formula, space group, case, functional, remark, result
amorphous Sn45In35Zr14Ge6 oxide, -, -, r²SCAN+rVV10, a learned potential made the glass; this method failed its lab check; its conductivities tend to be low, Allen-Feldman thermal conductivity (100 K) 0.444 W/(m K); Allen-Feldman thermal conductivity (150 K) 0.596 W/(m K); Allen-Feldman thermal conductivity (200 K) 0.702 W/(m K); Allen-Feldman thermal conductivity (250 K) 0.776 W/(m K); Allen-Feldman thermal conductivity (400 K) 0.892 W/(m K); Allen-Feldman thermal conductivity (500 K) 0.927 W/(m K)
HOF, P212121, under 3 GPa pressure, HSE06+D3, -, lowest optical phonon at the zone centre (negative if imaginary) 89.20 cm⁻¹
Ga3AlSb4, P-43m, -, GW (G0W0@r²SCAN), -, calculated band gap 1.12 eV
Ba2BiCoO5, Cmc21, -, r²SCAN+U, -, density 6.61 g/cm³
Ca2LaRh, Pnma, -, DFT (r2SCAN), -, mean Bader charge (Ca) 1.16 e; mean Bader charge (La) 0.26 e; mean Bader charge (Rh) -2.58 e
C12H12CuN10O6, P-1, -, r²SCAN+rVV10, -, field gradient Vzz (Cu) -11.0 ×10²¹ V/m²; field gradient's asymmetry (Cu) 0.22; quadrupole coupling size (Cu) 58.7 MHz; highest NQR line (Cu) 29.6 MHz
Cd2Zn3Te5, I-4m2, -, DFT (r2SCAN), -, mean electron effective mass 0.10 electron masses
Sr2Ni3RhGe4, P-4m2, -, DFT (r2SCAN), "metallic, and in good metals electrons carry most of the heat", bulk over shear modulus 2.00; longitudinal sound speed 4.78 km/s; transverse sound speed 2.62 km/s; mean sound speed 2.92 km/s; Debye temperature 334 K; minimum lattice thermal conductivity 0.83 W/(m K)
RbBC, P63/mmc, -, vdW-DF3-opt1, -, lowest optical phonon at the zone centre (negative if imaginary) 66.40 cm⁻¹
Sc6IrO12, R-3, -, DFT (r2SCAN), -, energy above hull 4 meV/atom; cohesive energy 6.63 eV/atom; density 5.06 g/cm³; formation energy with spin-orbit coupling -3.198 eV/atom
Ba2WO5, Pnma, "neutral Ba vacancy defect, Ba-rich chemical potential, lattice site 4c, frac. coords. [0.02, 0.25, 0.21]", DFT (r2SCAN), -, change of net moment 0.0 μB
Sr2PdCuP2, P-6m2, -, DFT (r2SCAN), -, mean interband ε2 from 800 to 2500 nm 6.3
Ca3Pt4Al4, I-43m, -, DFT (r2SCAN), -, field gradient Vzz (Ca) -3.13 ×10²¹ V/m²; field gradient's asymmetry (Ca) 0.00; quadrupole coupling size (Ca) 3.09 MHz; highest NQR line (Ca) 0.662 MHz; field gradient Vzz (Al) -0.33 ×10²¹ V/m²; field gradient's asymmetry (Al) 0.00
CoPtCu4(10-10) slab, P-3m1, 9.0 Å thick, optPBE-vdW, -, work function 4.95 eV
TbN, Fm-3m, -, SCAN, -, elastic constant C33 356 GPa; elastic constant C44 127 GPa; elastic constant C66 127 GPa
Ga4GeAs2Te, I-42m, -, hybrid DFT (HSE06), -, calculated band gap 1.00 eV
Pb4Zr3O10, I4/mmm, -, TASK, -, hole mass (harmonic mean over directions) 0.722 m_e; median energy of the optical transitions 7.328 eV
half-Heusler ErAuSn, -, temperature: 600 K, DFT (r2SCAN), -, frequency below which heat is carried in 100 nm grains (50%) 57 cm-1; frequency below which heat is carried in 100 nm grains (90%) 121 cm-1
MgCd2Zn2Te5, I-4m2, -, PET-MAD-S 1.6 (machine-learned potential), -, formation energy -0.68 eV per atom
τ-Zr2Ni21B6, -, -, DFT (r2SCAN), -, bulk modulus 242 GPa
Ba2BiZnO6, Fm-3m, -, DFT (r2SCAN), -, shear modulus 42 GPa; Young's modulus 112 GPa
RbSbSeTe, R3m, at the lattice parameters of KSbSeTe, B3PW91, -, calculated smallest direct gap 2.311 eV
Ru3Ga2Ge, Cmmm, -, DFT (r2SCAN), -, "electrons per atom (filled shells, Ge 4s) 1.2; band centre from the Fermi level (filled shells, Ge 4s) -9.81 eV; electrons per atom (filled shells, Ge 4p) 2.5; band centre from the Fermi level (filled shells, Ge 4p) -4.51 eV"
LaIr2Sn2, I4/mmm, -, DFT (r2SCAN), -, "electrons per atom (filled shells, La 5d) 2.1; band centre from the Fermi level (filled shells, La 5d) -2.59 eV; electrons per atom (filled shells, La 4f) 0.2; band centre from the Fermi level (filled shells, La 4f) -1.89 eV; electrons per atom (filled shells, Ir 5d) 8.1; band centre from the Fermi level (filled shells, Ir 5d) -2.83 eV"
MgPd5Si(001) slab, P4/mmm, -, DFT (r2SCAN), "on the MgPd side of (001), nearest to Pd", barrier to splitting adsorbed H2 in r2SCAN 0.20 eV; transition-state energy for splitting H2 in r2SCAN -0.24 eV; energy of H2's fragments side by side in r2SCAN -0.56 eV
rhombohedral GeTe(11-20) on tetragonal Bi2O2Se(103), -, -, r²SCAN+rVV10, -, work of separation 0.56 J/m²; shortest distance across 1.92 Å
YPtAs, P63/mmc, -, r²SCAN + SOC, "The undoped crystal's own electrons and holes change the coefficient by 10 μV/K or more up to 10²¹ per cm³ at 300 K, up to 10²¹ at 600 K and up to 10²¹ at 900 K, and the second set's often at heavier doping and lower temperature too. Those values, of which some even have their sign reversed, hang on the overlap, and on giving electrons and holes the same relaxation time. r2SCAN can close a real gap", "undoped conductivity over relaxation time (a, 300 K) 140 ×10¹⁸ per Ω m s; undoped conductivity over relaxation time (a, 600 K) 140 ×10¹⁸ per Ω m s; undoped conductivity over relaxation time (a, 900 K) 140 ×10¹⁸ per Ω m s; undoped conductivity over relaxation time (c, 300 K) 240 ×10¹⁸ per Ω m s; undoped conductivity over relaxation time (c, 600 K) 240 ×10¹⁸ per Ω m s; undoped conductivity over relaxation time (c, 900 K) 230 ×10¹⁸ per Ω m s"
CaFeAsF, P4/nmm, -, hybrid DFT (HSE06), -, calculated least direct gap 1.12 eV
Rb3CdPu2O9, Cm, -, DFT (r2SCAN), -, calculated band gap 0.72 eV
LaMnO4, I41/amd, temperature: 600 K, r²SCAN+U, -, lattice thermal conductivity (a) 3.5 W/(m K); lattice thermal conductivity (b) 3.5 W/(m K); lattice thermal conductivity (c) 5.0 W/(m K)
"cubic ScPd3(100) on cubic CaS(100), coincidence cell 2", -, -, r²SCAN+rVV10, -, shortest distance across 2.42 Å; interface dipole 1.54 eV
Cd2Hg2ZnSe5, R3m, "biaxial ε_∥ = -1.2%, (10-10) plane", DFT (r2SCAN), -, volume 27.6 Å³ per atom